Computed values

- Cd3Co/a-ZrO2: r²SCAN with HSE06 band edges (remark: a learned potential made the glass; doubtful) p-type barrier height 4.011 eV
- Fm-3m AgBr(110) on I-42d CuInS2(110): r²SCAN+rVV10 work per unit area to separate the interface into two free surfaces 0.808 J/m^2, shortest film–substrate distance 2.43 Å, interface dipole potential 0.0925 eV
- Sr2CuAsP (space group Pmmn): r²SCAN+rVV10 interband contribution to ε_2 at 0.5 eV 9.5, interband contribution to ε_2 at 0.75 eV 8.2, interband contribution to ε_2 at 1 eV 5.9, interband contribution to ε_2 at 1.25 eV 2.1, interband contribution to ε_2 at 1.5 eV 5.3, interband contribution to ε_2 at 2 eV 2.8
- L12 VRh3, (111) surface plane, 6.5-Å-thick slab: DFT-LDA (remark: doubtful: it includes the strain energy of another functional's geometry) surface energy σ 2.82 J/m^2
- Sr2RuAgN (space group No. 123): DFT-LDA density of states N(E) averaged over approximately E_F ± 0.2 eV 0.387 states/eV per atom
- Rb4K2BiSb (space group No. 187): r²SCAN+rVV10 distance to the convex hull 3 meV atom⁻¹, energy of cohesion 1.83 eV/atom, mass per unit volume 3.34 g cm⁻³, SOC-corrected formation energy -0.516 eV/atom
- TaPtSe5 (space group No. 63), freestanding sheet, 2L: r²SCAN+D3(BJ) energy of cleavage 0.40 J/m^2
- Ta2V3W (space group No. 166), under biaxial strain of -2% in the (11-20) plane: DFT (PBEsol) (remark: doubtful: the average over energy may be far from the value at the Fermi level itself, and can even change the other way) density of states N(E) averaged over approximately E_F ± 0.2 eV 0.552 states/eV per atom
- RbNa2B6O10Cl (space group No. 19): r2SCAN meta-GGA electron effective mass 0.56 m0
- Mg3Ta2Al18 (space group No. 227): r2SCAN meta-GGA max. phonon frequency 427 cm⁻¹, average phonon frequency 223 cm⁻¹, Debye temperature from the mean lattice vibrational frequency 427 K, maximum phonon gap 27 cm⁻¹, vibrational energy at 0 K 41.4 meV atom⁻¹, specific heat c_v at 298 K 0.561 kJ/(kg K)
- ordered Cd0.2Zn0.8S0.8Se0.2 (space group No. 44): PET-OMat-S (machine-learned potential) minimum optical phonon frequency ω_min at the Γ point (imaginary modes negative) 50.47 cm⁻¹, orientation-averaged phonon thermal conductivity at 300 K 10.62 W/(m K), mean κ_lat of the monoisotopic crystal at T = 300 K 11.03 W/(m K)
- NaHg2O2I (space group No. 180): r²SCAN with spin–orbit coupling carrier concentration n = p in the undoped material at 900 K 4.2e+15 cm⁻³